Simulation summary

Ba2Zn2B6O13 in #2; r²SCAN shifted to the HSE06 gap; refractive index at 589 nm (at 23° from c) 1.62; refractive index at 589 nm (at 49° from b) 1.69; refractive index at 589 nm (at 22° from a) 1.69
K3Na2LiI6 in #12; r²SCAN+rVV10; field gradient Vzz (Na) 0.149 ×10²¹ V/m²; field gradient's asymmetry (Na) 0.04; quadrupole coupling size (Na) 0.375 MHz; highest NQR line (Na) 0.187 MHz; field gradient Vzz (Li) 0.009 ×10²¹ V/m²; field gradient's asymmetry (Li) 0.15
TaReSi in Ima2; DFT (r2SCAN); interband ε2 (3 eV) 22; interband ε2 (5 eV) 12
rhodonite (CaMn4Si5O15), (1-11) face, O-terminated, with Mn (out of MnSiO2), O (out of MnO), Mn (out of MnO), SiO2 (out of MnSiO2), O and O beneath; r²SCAN+U; empty surface states below conduction bottom 0.29 eV; tensile surface stress averaged over directions 0.2 N/m
huntite-type holmium aluminum borate; DFT (r2SCAN); electrons per atom (filled shells, O 2p) 5.0; band centre from the valence band top (filled shells, O 2p) -2.97 eV
Nb2Ru3Sn2 in #160; AM05; formation energy -0.30 eV/atom
TmAgSn in #186, holes; hybrid DFT (HSE06); Seebeck coefficient at 300 K (doping 1e+18 per cm³) -11 μV/K; Seebeck coefficient at 300 K (doping 1e+19 per cm³) -11 μV/K; Seebeck coefficient at 300 K (doping 1e+20 per cm³) -11 μV/K; Seebeck coefficient at 300 K (doping 1e+21 per cm³) 5 μV/K
In0.5625Al0.3125Ga0.125P/GaAs on GaAs(110); HSE06 with spin–orbit coupling; electron barrier from the first layer into the second -0.210 eV; hole barrier from the first layer into the second -0.597 eV; calculated first layer's gap 2.111 eV; calculated second layer's gap 1.304 eV
Mo2NiCuAl6 in #38; mBEEF (remark: doubtful: it includes the strain energy of another functional's geometry); formation energy -0.25 eV/atom
Li2ScSbO in #123; DFT (r2SCAN); formation energy -1.77 eV/atom
Pnma InSbS3(001) on R-3m NaHF2(11-20); r²SCAN+rVV10 with HSE06 band edges; valence offset (film less substrate) 3.43 eV; conduction offset (film less substrate) -3.83 eV
ordered Hf0.5Ti1.5Zn in #99; DFT (r2SCAN); mean Bader basin volume (Hf) 20.3 Å³; mean Bader basin volume (Zn) 19.8 Å³
ErHSe in #187; DFT (r2SCAN); mean Bader charge (Er) 1.85 e; mean Bader charge (H) -0.62 e; mean Bader charge (Se) -1.23 e
RbBF4 in Pnma, neutral F vacancy, site 8d at 0.08 0.04 0.81, F-rich; DFT (r2SCAN); unrelaxed formation energy 6.68 eV; change of net moment 1 μB
P63/mmc Zr(0001) on Fd-3m ZnGa2O4(111); r²SCAN+rVV10 with HSE06 band edges (remark: this method failed a lab check: a barrier's change between two metals on one substrate); electron barrier 0.105 eV; hole barrier 4.31 eV
Na2CoCuH6 in P-3m1; hybrid DFT (HSE06); calculated band gap 1.95 eV
Sc2Ni3Ru in #166; DFT (r2SCAN); volume 14.1 Å³/atom
CaMgTi4O10 in Amm2, -0.5% uniaxial strain along [001]; DFT (PBEsol); volume 13.8 Å³/atom
InGaN2 in Pmc21, Fe on Ga's site; r²SCAN with HSE06 band edges; zero phonon line (electron capture at charge +1) 1.04 eV; relaxation energy (electron capture at charge +1) 0.42 eV; mean phonon energy (electron capture at charge +1) 74 meV; emission peak if radiative (electron capture at charge +1) 0.62 eV
CaZnPb in #186; DFT (r2SCAN); field gradient Vzz (Ca) 0.14 ×10²¹ V/m²; field gradient's asymmetry (Ca) 0.00; quadrupole coupling size (Ca) 0.142 MHz; highest NQR line (Ca) 0.030 MHz; field gradient Vzz (Zn) 2.37 ×10²¹ V/m²; field gradient's asymmetry (Zn) 0.00
Ca5Sn2P6 in #55; DFT (r2SCAN); rms displacement at 298 K (Ca, a) 0.103 Å; rms displacement at 298 K (Ca, b) 0.102 Å; rms displacement at 298 K (Ca, c) 0.108 Å; rms displacement at 298 K (Sn, a) 0.086 Å; rms displacement at 298 K (Sn, b) 0.092 Å; rms displacement at 298 K (Sn, c) 0.085 Å
CaRuP in #129; DFT (r2SCAN); quadrupole coupling size (Ru) 38.7 MHz; highest NQR line (Ru) 11.6 MHz; field gradient Vzz (P) -1.14 ×10²¹ V/m²; field gradient's asymmetry (P) 0.00
(100)-oriented ordered In0.25Al0.75As surface in #215, terminated by Al (out of InAl), with 2 As beneath, from the bulk band edges; DFT (r2SCAN); surface ionization energy 5.97 eV
C-type scandium oxide, Al_{i}; DD-RSH-CAM; transition level above valence band (+3/+1) 5.52 eV; transition level below conduction band (+3/+1) 1.76 eV; transition level above valence band (+1/0) 5.63 eV; transition level below conduction band (+1/0) 1.66 eV; transition level above valence band (0/-1) 6.27 eV; transition level below conduction band (0/-1) 1.01 eV